Task: estimate the PBEsol+DMFT result for CdNiPbRh (No. 216).
Answer: γ 8.860 mJ/(mol K²)

Q: What does DFT (r2SCAN) give for ScSnZn (No. 194)?
A: The E_above_hull is 52 meV/atom, the cohesive energy (E_coh) is 3.38 eV/atom, the N(E_F) is 0.44 per eV per atom, the bare electronic specific heat coefficient γ is 3.12 mJ/(mol K²), the crystallographic density D_x is 6.40 g cm⁻³ and the heat of formation with spin-orbit effects included is -0.456 eV/atom.

Task: estimate the DFT (r2SCAN) result for BiGaO3 (R3c).
Answer: C_V at 50 K 21.0 J/(mol K), C_V at 100 K 46.5 J/(mol K), C_V at 200 K 83.5 J/(mol K), C_V at 298 K 101.0 J/(mol K), C_V at 600 K 118.0 J/(mol K) and C_V at 1000 K 122.0 J/(mol K)

Task: estimate the DFT (r2SCAN) result for MoNiP (No. 62).
Answer: E_above_hull 33 meV/atom, cohesive energy (E_coh) 5.10 eV/atom, N(E_F) 0.70 per eV per atom, bare electronic specific heat coefficient γ 4.98 mJ/(mol K²) and crystallographic density D_x 8.46 g cm⁻³
When MoNiP (ordered Fe2P (C22) type, P-62m) is measured, the density is 8.26 g/cm³ (measured density).